{"formula": "tetragonal Sr2CuZnN", "sg": "P4/mmm, #123", "xc": "rev-vdW-DF2", "unit cell volume (Z = 1) [Å³]": 108.2, "volume per atom [Å³]": 21.65}